trigonal In2B2PSb3 in P3m1, #156 / DFT-r2SCAN / formation energy from the elements: 0.22 eV atom⁻¹
triclinic CuGeF6 in P-1, #2 / DFT-r2SCAN / bulk modulus B: 37 GPa
monoclinic ScGa2AlN4 in Pm, #6, P = 4 GPa / PBE0 / calculated bandgap: 4.88 eV
hexagonal GdMgIn in P-62m, #189 / DFT-r2SCAN / d ln M/d ln V: 0.05 / K: 55.8 GPa
triclinic Sr2B6O11 in P-1, #2 / r²SCAN+rVV10 / lowest optical phonon frequency ω_opt(Γ): 47 cm^-1 / highest zone-centre phonon wavenumber with the longitudinal-optical (LO) correction: 1643 cm^-1
tetragonal CaRu2Zn2B in P4/mmm, #123 / DFT-r2SCAN / formation energy from the elements: -0.27 eV atom⁻¹
CsNaSeF6 in P312 / DFT-r2SCAN / effective mass of electrons: 2.10 mₑ
V2MoCr8 in C2/m / DFT-r2SCAN / principal component of the electric field gradient at the vanadium site: -0.09 ×10²¹ V/m² / EFG asymmetry parameter η at the V site: 0.19 / V quadrupolar coupling magnitude: 0.118 MHz / highest V NQR frequency: 0.025 MHz / principal component of the electric field gradient at the molybdenum site: 0.57 ×10²¹ V/m² / EFG asymmetry parameter η at the Mo site: 0.40
tetragonal GdYH2O2 in P-4m2, #115, (112) face / DFT-r2SCAN / γ_surf: 1.08 J m⁻²
monoclinic Cs2Rb2V2O7 in C2/m, #12 / DFT-r2SCAN / ΔE_hull: 0.0 meV atom⁻¹ / crystal binding energy relative to isolated atoms: 4.94 eV atom⁻¹ / ρ_calc: 4.08 g cm⁻³
RbCoRhSe3 in P21/m / r²SCAN shifted to the HSE06 gap / calculated onset–gap separation (E_onset − E_gap): 0.18 eV / optical absorption edge at 10 μm⁻¹ (direct transitions only): 2.02 eV / limiting efficiency of a 0.5-micrometre-thick solar cell based on the direct absorption spectrum: 20.9 %
monoclinic Y4SnWS2 in P2/m, #10 / WC / average volume per atom: 22.8 Å³/atom